Q: What does r2SCAN+rVV10 give for a neutral magnesium monovacancy in BeMgSe2 (I-42d) (Mg-rich)?
A: The E_form is 5.30 eV.